Boltzmann equation in r²SCAN+U predicts that cubic Ba$_2$CuTaO$_6$ in Fm$\bar{3}$m (temperature: 300) has a mean width of the phonons, as a share of their frequency, at 300 K by the Boltzmann equation in r2SCAN+U of 1.80 % and a share of the lattice thermal conductivity that is tunnelling between modes at 300 K by the Boltzmann equation in r2SCAN+U of 4.00 %.